compound & space group & functional & remark & net moment per formula unit [μB] \\
\hline
HfFeCo4Sn2 & R-3m & r2SCAN & - & 8.0 \\
Ba2Ag2PdS4 & C2/m & r2SCAN+rVV10 & - & 0.00 \\
Rh3Cu5 & R-3m & r2SCAN & - & 0.99 \\
tetragonal SrBeAsH & P4/nmm & r2SCAN & - & 0.00 \\
monoclinic manganese iron aluminum boride MnFe$_{3}$Al$_{2}$B$_{4}$ & Cm & MVS & another spin order may be lower & 6.95 \\
tetragonal cesium nickel oxide Cs$_{3}$NiO$_{4}$ & I$\bar{4}$2m & r2SCAN+U & - & 0.00 \\
tetragonal zinc beryllium sulfide ZnBeS$_{2}$ & I$\bar{4}$2d & PBE & - & 0.00 \\
monoclinic thallium yttrium fluoride Tl$_{3}$YF$_{6}$ & P2$_{1}$/c & r2SCAN & - & 0.00 \\
monoclinic manganese boride Mn$_{5}$B$_{2}$ & C2/c & PBEsol & another spin order may be lower & 1.79 \\
trigonal HfGe$_{3}$O$_{8}$ & P$\bar{3}$m1 & PBEsol & - & 0.00 \\
orthorhombic nickel rhodium boride NiRhB & Fdd2 & r2SCAN & - & 0.00 \\
CrNiPd4 & C2/m & r2SCAN & - & 1.36 \\
CsZn2AlTe4 & C222 & r2SCAN & - & 0.00 \\
rhombohedral TiMo$_{6}$Se$_{6}$S$_{2}$ & R$\bar{3}$ & r2SCAN & - & 0.00 \\
Mg4Hf4Zr8N16H & I4mm & r2SCAN & - & 0.00 \\
ZrNb2ReS8 & P3m1, no. 156 & HISS & doubtful; another spin order may be lower & 1.89 \\